First-principles data

Crystal; Symmetry; Theory; Result
V₄Pt₅Au; P4/mmm, #123; r²SCAN; "average Bader charge of V 1.16 e; average Bader charge of Pt -0.92 e; average Bader charge of Au -0.06 e"
ScAlGe₂; P4/mmm, #123; r²SCAN; "average Bader charge of Sc 1.45 e; average Bader charge of Al 0.61 e; average Bader charge of Ge -1.03 e"
(NO₂)₂(S₃O₁₀); Cc, #9; r2SCAN+rVV10; "average Bader charge of N 1.05 e; average Bader charge of S 3.92 e; average Bader charge of O -0.99 e"
La₂In₃Sn₃; Pmmm, #47; r²SCAN; "average Bader charge of La 1.29 e; average Bader charge of In -0.27 e; average Bader charge of Sn -0.59 e"
Zr₃MoAl₈; R3m, #160; r²SCAN; "average Bader charge of Zr 1.03 e; average Bader charge of Mo -0.48 e; average Bader charge of Al -0.33 e"
Ba2Cu3O4F2; I4/mmm; r2SCAN+U; "average Bader charge of Ba 1.63 e; average Bader charge of Cu 1.13 e; average Bader charge of O -1.23 e; average Bader charge of F -0.87 e"
EuMg₂Si₂; I4/mmm, #139; r²SCAN; "average Bader charge of Eu 1.28 e; average Bader charge of Mg 1.51 e; average Bader charge of Si -2.15 e"
VNi₅Zn₂; I4/mmm, #139; r²SCAN; "average Bader charge of V 1.16 e; average Bader charge of Ni -0.31 e; average Bader charge of Zn 0.20 e"
FeIr₆Zn; P4/mmm, #123; r²SCAN; "average Bader charge of Fe 0.93 e; average Bader charge of Ir -0.28 e; average Bader charge of Zn 0.74 e"
SrIrPdGe₂; I-4m2, #119; r²SCAN; "average Bader charge of Sr 1.42 e; average Bader charge of Ir -0.93 e; average Bader charge of Pd -0.48 e; average Bader charge of Ge 0.00 e"
K₃AsS₄; Pnma, #62; r2SCAN+rVV10; "average Bader charge of K 0.83 e; average Bader charge of As 1.20 e; average Bader charge of S -0.92 e"
UOS; P4/nmm, #129; r²SCAN; "average Bader charge of U 2.40 e; average Bader charge of O -1.27 e; average Bader charge of S -1.13 e"
La₅AuGe₂; I4/mcm, #140; r²SCAN; "average Bader charge of La 1.09 e; average Bader charge of Au -1.98 e; average Bader charge of Ge -1.74 e"
orthorhombic Cs₂SO₄; -; r²SCAN; "average Bader charge of Cs 0.90 e; average Bader charge of S 4.03 e; average Bader charge of O -1.46 e"
CsMn₂P₆O₁₈; P-1, #2; r2SCAN+U; "average Bader charge of Cs 0.94 e; average Bader charge of Mn 1.81 e; average Bader charge of P 3.88 e; average Bader charge of O -1.55 e"
BeP; C2/m; r²SCAN; "average Bader charge of Be 1.61 e; average Bader charge of P -1.61 e"
Sr₂Bi₄Sb; Fmmm, #69; r2SCAN+rVV10; "average Bader charge of Sr 1.37 e; average Bader charge of Bi -0.52 e; average Bader charge of Sb -0.65 e"
Cs₂USBr₅; I4mm, #107; r2SCAN+U; "average Bader charge of Cs 0.87 e; average Bader charge of U 2.22 e; average Bader charge of S -0.86 e; average Bader charge of Br -0.62 e"
Sr2HfTaO6; Fm-3m; r²SCAN; "average Bader charge of Sr 1.63 e; average Bader charge of Hf 2.54 e; average Bader charge of Ta 2.74 e; average Bader charge of O -1.42 e"
Li₂CaOsO₆; P2₁/c, #14; r²SCAN; "average Bader charge of Li 0.91 e; average Bader charge of Ca 1.63 e; average Bader charge of Os 3.01 e; average Bader charge of O -1.08 e"
ZrAg₂Zn₉; R-3m, #166; r²SCAN; "average Bader charge of Zr 1.43 e; average Bader charge of Ag -0.15 e; average Bader charge of Zn -0.13 e"
FeRuSi₂; P4/mmm, #123; r²SCAN; "average Bader charge of Fe -0.36 e; average Bader charge of Ru -0.86 e; average Bader charge of Si 0.61 e"
Ta2Ru6C; Fm-3m; r²SCAN; "average Bader charge of Ta 1.47 e; average Bader charge of Ru -0.35 e; average Bader charge of C -0.84 e"
Au₆SnSb₂; Fdd2, #43; r²SCAN; "average Bader charge of Au -0.33 e; average Bader charge of Sn 0.83 e; average Bader charge of Sb 0.58 e"